Computed values

crystal; space group; system; method; result
BaO6TiU; P21/c; -; HSE06 hybrid DFT; theoretical band gap 3.9 eV
NbO4V; Cmm2; -; r²SCAN+U; largest spin moment within a sphere 1.51 μB
AsK2PSi; Ima2; -; AM05; hole mass (harmonic mean over directions) 0.907 m_e
Ni2CuGa; P4/mmm; +4.5% shear strain between [110] and [001]; PET-OMat-S (machine-learned potential); lowest optical phonon at the zone centre (negative if imaginary) 148.8 cm⁻¹